tetragonal O4 Sn1 Zr1 (P-4m2, No. 115) was studied in vdW-DF-cx, where its unit cell volume equals 69.57 Å³ and its number of formula units Z equals 1.
Within GGA-PBEsol, orthorhombic In4 Ir1 La2 Pd1 (Amm2, No. 38) is found to have a unit cell volume of 364.9 Å³, a number of atoms in the cell of 16 and a volume per atom of 22.81 Å³.
Within rev-vdW-DF2, monoclinic Bi1 Cu1 O2 (P21/m, No. 11) is found to have a unit cell volume (Z = 2) of 131.2 Å³ and a volume per atom of 16.40 Å³.
YRu2Zn2C (P4/mmm) was studied in optPBE-vdW, where its unit cell volume equals 92.31 Å³, its number of formula units Z equals 1 and its volume per atom equals 15.39 Å³.
Within r²SCAN, cubic Au3 Cd1 (Pm-3m, No. 221) is found to have a unit cell volume (Z = 1) of 72.15 Å³.
Within r²SCAN, K2TiO3 (Cmce) is found to have a unit cell volume of 857.3 Å³ and a number of formula units Z of 8.
Within r2SCAN+U, hexagonal Co3 Li2 Nb1 O8 (P63mc, No. 186) is found to have a unit cell volume (28 atoms) of 261.2 Å³.
Within PET-OMAD-S (machine-learned potential), gamma-TiAl (P4/mmm) is found to have a unit cell volume (2 atoms) of 31.55 Å³.
Within BLYP, orthorhombic Al1 Cu2 Rh2 Ti3 (Pmm2, No. 25) is found to have a unit cell volume (8 atoms) of 124.3 Å³ and a volume per atom of 15.53 Å³.
BiAl3O6 (Cm) was studied in SevenNet-l3i5 (machine-learned potential), where its unit cell volume equals 243.3 Å³ and its number of formula units Z equals 2.
Within r2SCAN+U, monoclinic Cs1 O3 Pu1 Rb1 (C2/c, No. 15) is found to have a unit cell volume of 585.6 Å³ and a number of formula units Z of 4.
cubic Fe1 Ge1 Ru1 Ti1 (F-43m, No. 216) was studied in WC, where its unit cell volume equals 204.3 Å³ and its number of formula units Z equals 4.